Simulation summary

Formula	Symmetry	System	Theory	Remark	Result
Nb2Bi4O11	No. 2	-	r²SCAN	-	second-order elastic constant C45 1.3 GPa; second-order elastic constant C46 -4.0 GPa; second-order elastic constant C56 -0.2 GPa
wurtzite GaN	P63mc	Cd on Ga's site next to a vacancy of Ga	r²SCAN	Cd_Ga–v_Ga can rearrange into a lower defect	E(-2/-3) - E_VBM 1.67 eV
Al7ScN8	No. 8	-	r²SCAN	signs depend on the cell's orientation	second harmonic generation (SHG) coefficient d32 3.09 pm/V; second harmonic generation (SHG) coefficient d33 -2.99 pm/V; second harmonic generation (SHG) coefficient d13 -1.92 pm/V; second harmonic generation (SHG) coefficient d12 -1.91 pm/V; second harmonic generation (SHG) coefficient d11 -0.71 pm/V; second harmonic generation (SHG) coefficient d31 -0.15 pm/V
Fe2LiKCl8	No. 12	-	r²SCAN+U+rVV10	-	nearest-neighbour Fe–Cl distance 2.19 angstrom; nearest-neighbour Li–Cl distance 2.49 angstrom; nearest-neighbour K–Cl distance 3.14 angstrom
Ga2GeS	No. 122	(110) facet, Ga2GeS-terminated, with Ga2GeS beneath	r²SCAN	-	calculated surface electronic gap 1.18 eV
Al3PtNb2	No. 194	(20-21) facet	r²SCAN	-	γ_surf 2.21 J/m^2
cubic GaP(110)/cubic LaN(100) interface	-	-	r²SCAN+rVV10	-	ideal work of separation 0.95 J/m^2; shortest nearest-neighbor distance across the interface 1.98 angstrom; interface dipole (ID) 2.31 eV
Hf3Nb2Sn3	P63/mcm	-	r²SCAN	-	Sn 5p orbital occupancy per atom 2.9; centroid of the occupied Sn 5p PDOS (EF = 0) -3.41 eV